When MoPt3Si4 in Pnma is calculated with DFT (r2SCAN), the elastic stiffness constant C44 is 130 GPa, the elastic stiffness constant C55 is 74.8 GPa and the elastic stiffness constant C66 is 95.8 GPa.
We ran hybrid DFT (HSE06) on C8H10N4O2 in P2_1/c and found that its computed smallest direct band-gap energy Eg,dir is 3.56 eV and its computed electronic band gap Eg with SOC included is 3.43 eV.
We ran DFT (r2SCAN) on Pr4O4S3 in Amm2 and found that its me* along a is 0.19 mₑ, its effective mass of electrons along the crystallographic b axis is 1.4 mₑ and its effective mass of electrons along the crystallographic c axis is 2.8 mₑ.
When GaAl2P3 in P3m1 is calculated with WC, the computed band gap is 1.43 eV.